[DFT-PBE] RhSeI (space group P63mc): total spin moment = 0.00 μB/formula unit
[DFT-PBE] Zr10CrSb5 (space group I422) (remark: other calculations of this phase find no net moment): total spin moment = 0.99 μB/formula unit
[DFT (r2SCAN)] CuScO3 (space group Pnma): total spin moment = 0.00 μB/formula unit
[r2SCAN+rVV10] Ag4ZnS3 (space group P1): total spin moment = 0.00 μB/formula unit
[PBE+U] CsCoP3O9 (space group P1): total spin moment = 0.00 μB/formula unit
[DFT (r2SCAN)] BeB2 (beryllium diboride) (space group Fmm2): total spin moment = 0.00 μB/formula unit
[DFT (r2SCAN)] MgMnTeSe (space group Pmm2) (remark: another spin order may be lower): total spin moment = 5.0 μB/formula unit
[r2SCAN+rVV10] Sn2TeSe (space group Pmn21): total spin moment = 0.00 μB/formula unit
[DFT (r2SCAN)] TiSiCSn (space group P3m1) (remark: another spin order may be lower): total spin moment = 1.50 μB/formula unit
[r2SCAN+U] K4BaCu6O12 (space group Cmmm): total spin moment = 0.00 μB/formula unit
[DFT (r2SCAN)] W7Mo (space group Im-3m): total spin moment = 0.00 μB/formula unit
[DFT (r2SCAN)] L21 Ni2TiSn: total spin moment = 0.00 μB/formula unit
[DFT (r2SCAN)] CeYW2N6 (space group Cm) (remark: the magnetic order is undecided): total spin moment = 0.00 μB/formula unit
[hybrid DFT (HSE06)] MgMnCoPt (space group P-43m) (remark: another spin order may be lower): total spin moment = 5.33 μB/formula unit
[r2SCAN+SOC] Fe2CoNi3 (space group P-3m1) (remark: another spin order may be lower): total spin moment = 9.32 μB/formula unit
[DFT (r2SCAN)] B2 CoFe (space group Pm-3m): total spin moment = 4.81 μB/formula unit
[r2SCAN+U] HgMnTeO6 (space group P-31c) (remark: the magnetic order is undecided): total spin moment = 3.00 μB/formula unit
[DFT (r2SCAN)] FeBiGaO4 (space group Imma): total spin moment = 0.00 μB/formula unit
[DFT (r2SCAN)] PdSb2O6 (space group P321): total spin moment = 0.00 μB/formula unit
[DFT (r2SCAN)] DySbO4 (space group P-1) (remark: 4f moments left out): total spin moment = 0.00 μB/formula unit
[DFT (r2SCAN)] LiCoP2O7 (space group P1): total spin moment = 0.00 μB/formula unit
[DFT-PBE] ZrAuIn (space group F-43m): total spin moment = 0.00 μB/formula unit
[DFT-PBEsol] SrAg2 (space group Imma): total spin moment = 0.00 μB/formula unit
[DFT (LDA)] VMoSSe3 (space group P3m1) (remark: another spin order may be lower): total spin moment = 0.78 μB/formula unit